{"formula": "pseudowollastonite (calcium metasilicate)", "sg": "C2/c", "case": "vacant calcium site, 4a site (0, 0, 0), most favorable growth conditions for the defect", "xc": "r2SCAN with HSE06 band edges", "remark": "further charges may be stable", "defect formation energy ΔHD,q (q = +2, EF = EV) [eV]": 5.72, "defect formation energy ΔHD,q (q = -1, EF = EV) [eV]": 5.95, "defect formation energy ΔHD,q (q = -2, EF = EV) [eV]": 8.19}